r²SCAN gives La3EuPo4 in Pm-3m a VRH Poisson's ratio of 0.295, a longitudinal sound velocity vl (polycrystalline) of 3.102 km/s, a polycrystalline transverse sound velocity of 1.672 km/s and a Debye temperature derived from elastic moduli of 167.0 K.

r2SCAN+rVV10 gives C₂₀H₁₀F₄I₂N₄ in P1̄ a distance to the convex hull of 371 meV/atom, a cohesion energy of 5.18 eV per atom, a ρ of 2.25 g/cm^3 and a ΔEf with SOC of -0.104 eV per atom.

PBEsol+DMFT at 600 K with a fixed double counting, paramagnetic gives Ti₂MnCu in Fm3̄m (double counting: fixed, bands: pbesol, kelvin: 600) an Eg (DMFT, paramagnetic) of 0.0 eV, a correlation-induced mass enhancement calculated with DMFT of 1.17, an electronic specific heat coefficient γ per formula unit from dynamical mean-field theory of 10.7 mJ/(mol K²), a DMFT long-time local moment along one axis in the paramagnetic state, maximum over sites of 0.17 μB and a largest instantaneous local magnetic moment along one axis from DMFT of 1.86 μB.

r2SCAN + SOC predicts that ErZnAsO in P4/nmm has a ratio of a-axis electrical conductivity to relaxation time at 900 K without doping of 0.0030 ×10¹⁸ per Ω m s and a σcc/τ at zero doping and T = 900 K of 0.00072 ×10¹⁸ per Ω m s.